First-principles data

formula	symmetry	system	functional	calculated band gap [eV]	experiment
Sr4Pb3O10	I4/mmm	on the lattice of Sr4Sn3O10	r2SCAN	0.41	-
LiMgAs	F-43m	-	r2SCAN	1.77	-
BaHgSn	P-6m2	-	HSE06	0.00	-
Mg2Ru2Ge	P4/mbm	-	r2SCAN	0.00	-
Gd2MgRhO6	P2_1/c	-	HSE06	1.41	-
Ca3SbBr3	Pm-3m	-	PBEsol	1.48	-
RbCaZrF7	Cmcm	-	HSE06	8.45	-
La3Y3P2As4	C2	+3% uniaxial strain along [010]	v2-sregTM	0.00	-
scheelite-type LiBiF4	-	-	HSE06	6.28	-
LaNi2RuGa4	R-3m	-	r2SCAN	0.00	-
MgLa3Mn	Pm-3m	-	r2SCAN	0.00	-
anatase (titanium dioxide)	-	-2% biaxial strain in the (001) plane	rev-vdW-DF2	2.35	unstrained TiO2 (anatase, I41/amd): band gap 3.2 eV (bulk)
Ba2SrO3	Immm	Immm order	LDA	2.06	-
alpha-zinc phosphate	-	-	GW (G0W0 from r²SCAN)	6.94	-
RbCr5O8	C2/m	-	HSE06	4.23	-
TlPb2YCl8	P2/m	-	r²SCAN+rVV10	3.46	-
FeBi2O6	Pnnm	at 5 GPa	HSE06	0.00	-
Hf2ZrS2TeSe3	Cm	-	HSE06+D3(BJ)	0.63	-
GaCrF6	R-3	-	HSE06	5.31	-
Li2BrClF8	P-4	-	PBEsol	3.35	-
rubidium auride (RbAu)	Pm-3m	-	HSE06	0.16	-
C10H8I2N2Pd	C2/c	-	HISS+SOC	2.72	-
Na2Sn(PO4)2	P-3	-	HSE06	5.82	-
Cs2AlTe3O12	R-3m	-	HSE06	0.32	-
NaTaN2	R-3m	-	HSE06@PBE	2.34	-
Ba3Sb2O8	R-3m	-	HSE06	4.72	-
Ta5Co4P4	I4/m	-	r2SCAN	0.00	-
CsRb2LaF6	C2/m	(010)-oriented surface, 10.5 Å film	r²SCAN+SOC	5.76	-
ordered In1.5Al0.5O3	P-6m2	+0.8% uniaxial strain along [11-20]	GW (G0W0 from HSE06)	3.33	-
MgCo8CdB8	P2/c	-	r2SCAN	0.00	-
CaCu2Sn2Te4	I-4m2	-	HSE06	0.22	-
W3Ti	Fm-3m	on the lattice of W3Mo	PBEsol+DMFT	0.00	-